Simulation summary

crystal, space group, method, "electrons per atom (filled shells, Ta 5d)", "band centre from the Fermi level (filled shells, Ta 5d) [eV]", "electrons per atom (filled shells, Si 3p)", "band centre from the Fermi level (filled shells, Si 3p) [eV]"
Ta5Si, Cmmm, r2SCAN, 4.0, -1.98, 3.0, -3.62